PBEsol predicts that the point defect Fe_Nb in NbTe4 (niobium tetratelluride) (No. 15) (1 in every 6 substituted) (remark: doubtful: the moment doesn't fit the electron count, so bands are partly filled on this k-mesh) has a M_tot per cell of 3.23 Bohr magnetons and a largest on-site spin moment of 2.823 Bohr magnetons.